Computed values

r2SCAN predicts that MnAlGe (manganese aluminum germanide) in Cm, No. 8 has an unscreened free-electron (Drude) plasma energy of 3.93 eV, a smallest eigenvalue of the unscreened plasma frequency tensor of 2.41 eV, an energy of the lowest-lying plasmon of 18.72 eV, a solar absorptance of an opaque sample of 42 %, a daylight transmittance of a 10 nm film of 17 % and a width of the photon-energy range with hyperbolic dispersion of 0.20 eV.

r2SCAN predicts that SnBa2Ge in P21/m, No. 11 has an absorptive part of the interband relative permittivity at 0.5 eV of 15, an absorptive part of the interband relative permittivity at 0.75 eV of 17, an absorptive part of the interband relative permittivity at 1 eV of 7.1, an absorptive part of the interband relative permittivity at 1.25 eV of 5.1, an absorptive part of the interband relative permittivity at 1.5 eV of 6.3 and an absorptive part of the interband relative permittivity at 2 eV of 15.

r2SCAN gives Y2HfPt9 in P4/mmm a C11 of 289 GPa, a C12 of 162 GPa, a C13 of 159 GPa, a C33 of 287 GPa, a C44 of 105 GPa and a C66 of 107 GPa.

r2SCAN+rVV10 gives NbTlK2Br8 in P-1, No. 2 a ⟨q_Bader⟩(K) of 0.85 e, a ⟨q_Bader⟩(Tl) of 0.70 e, a ⟨q_Bader⟩(Nb) of 2.16 e and a ⟨q_Bader⟩(Br) of -0.57 e.

r2SCAN+SOC predicts that C3H10N2O3 in P21/c, No. 14 has a spin splitting of the valence band of 0.00 meV, a VB spin-splitting coefficient α of 0.00 eV Å, a conduction-band spin splitting of 0.00 meV and a k-linear conduction-band spin-splitting coefficient of 0.00 eV Å.

HSE06 gives a neutral vacant Li site in RhLiRb2H6 in P-3m1, No. 164 (pure-element reservoirs, 60-atom supercell) (remark: doubtful: it includes the strain energy of another functional's geometry) a defect formation enthalpy ΔH_f of 4.00 eV.

rev-vdW-DF2 gives Sn2HfS3Se3 in P3m1, No. 156 a calculated E_g (direct) of 1.194 eV.

r2SCAN predicts that Ta5C3 in Cm has a formation energy per atom of -0.70 eV atom⁻¹.